First-principles data

formula; symmetry; functional; result
LaHf2Cd3In6; C2/m, no. 12; HSE06; cell volume V (Z = 2) 553.3 Å³
PtAuPb2; P-3m1, no. 164; r²SCAN; "cell volume (4 atoms) 96.23 Å³; volume per atom 24.06 Å³"